First-principles data

Crystal	Space group	Theory	Result
GaGeSb3SnTe8	Pm	DFT (r2SCAN)	volume of the unit cell 435.7 Å³; number of atoms in the cell 14
ScCmO4	P4/mmm	DFT (r2SCAN)	unit cell volume 70.08 Å³; number of atoms in the cell 6
O6PbRaS	P312	PET-MAD-S 1.6 (machine-learned potential)	unit-cell volume (9 atoms) 135.7 Å³; volume per atom 15.08 Å³
SeTe	P1	r2SCAN+rVV10	unit cell volume (6 atoms) 181.0 Å³
AsIn2P	R3m	MACE-MPA-0+D3(BJ) (machine-learned potential)	unit cell volume (hexagonal axes) 326.8 Å³; number of formula units Z 3
ThCo2	P6/mmm	DFT-PBEsol	unit-cell volume 51.39 Å³; number of atoms in the cell 3
Zr2InAl	I-4m2	SCAN	unit-cell volume 167.3 Å³; number of formula units Z 2
F6LiPt	R-3	SevenNet-l3i5 (machine-learned potential)	unit cell volume (hexagonal axes, Z = 3) 314.0 Å³
CdHg3Te4	Amm2	SG4	volume of the conventional unit cell 551.9 Å³; number of formula units Z 2
Sc6Ni16Ge7	Fm-3m	DFT-PBE	unit cell volume 1574 Å³; number of formula units Z 4; volume per atom 13.57 Å³
MnSe2Zn	P-4m2	rVV10	cell volume V 92.91 Å³; number of atoms in the cell 4
GaMoSi5W2	C2	DFT (r2SCAN)	cell volume 245.0 Å³; number of formula units Z 2